Simulation summary

Within DFT (r2SCAN), orthorhombic Cs2KF3 [Immm] is found to have a me* of 0.46 m0. orthorhombic Sc2TeSe2 [Immm] was studied in r2SCAN+rVV10 (remark: without LO-TO splitting), where its highest Γ-point phonon frequency equals 258 cm^-1. trigonal TaNbCAs [P-3m1] was studied in DFT (r2SCAN), where its As 4s orbital occupancy per atom equals 1.5, its occupied As 4s band center relative to the Fermi level equals -12.19 eV, its As 4p orbital occupancy per atom equals 3.6 and its occupied As 4p band center relative to the Fermi level equals -4.24 eV. Within r2SCAN with spin–orbit coupling, hexagonal ordered Ba0.5Ca0.5As [P-6m2] (remark: The undoped crystal's own electrons and holes change the coefficient by 10 μV/K or more up to 10¹⁸ per cm³ at 300 K, up to 10¹⁹ at 600 K and up to 10²⁰ at 900 K, and the second set's often at heavier doping and lower temperature too. Those values, of which some even have their sign reversed, hang on the gap, and on giving electrons and holes the same relaxation time. r2SCAN usually makes a gap too narrow. HSE06 gives these bands a gap of 0.44 eV) is found to have an undoped Seebeck coefficient at room temperature in the density-of-states scattering model of -260 uV/K, an undoped Seebeck coefficient at 600 K in the density-of-states scattering model of -182 uV/K and an undoped Seebeck coefficient at 900 K in the density-of-states scattering model of -155 uV/K.